Calculated properties

Crystal  Space group  System  Theory  Result
tetragonal CaZn2Cu4  No. 139  -  PET-OMAD-S (machine-learned potential)  VRH shear modulus G 36.65 GPa; Hill-averaged Young's modulus 97.15 GPa; elastic constant C11 143.3 GPa; elastic constant C12 81.62 GPa; elastic constant C13 51.37 GPa; elastic constant C33 178.6 GPa
tetragonal Sr2CuGaO3S  No. 129  substitutional lanthanum impurity at the strontium site, Wyckoff 2c, x = 0.25, y = 0.25, z = 0.18, in the chemical potential limit that most favors the defect  r²SCAN with HSE06 band edges  formation energy at the VBM for charge state +1 -0.15 eV; formation energy at the VBM for charge state 0 1.90 eV
GaAlN2  Pmc21  electrons  HSE06 + SOC  Seebeck coefficient at 600 K and a carrier concentration of 1e+18 cm⁻³ -412 μV/K; Seebeck coefficient at 600 K and a carrier concentration of 1e+19 cm⁻³ -221 μV/K; Seebeck coefficient at 600 K and a carrier concentration of 1e+20 cm⁻³ -74 μV/K
tetragonal Pd9CuSb2  No. 123  -  r2SCAN  real permittivity ε′ at 633 nm -8.8; imaginary relative permittivity (2nk) at 633 nm 27